DFT results

| crystal | space group | functional | remark | E$_f$ [eV per atom] |
|---|---|---|---|---|
| Cr$_3$Mn$_2$ | I4/mmm, tetragonal | r2SCAN+rVV10 | - | 0.0 |
| LuNi$_2$Si$_3$ | I4/mmm, tetragonal | MS1 | doubtful: it includes the strain energy of another functional's geometry | -0.6 |
| HfTiGe$_2$O$_8$ | I$\bar{4}$m2, tetragonal | r2SCAN | - | -2.6 |
| Ta$_2$MoSi$_2$C$_5$ | P3m1, trigonal | SCAN+rVV10 | doubtful: it includes the strain energy of another functional's geometry | 0.1 |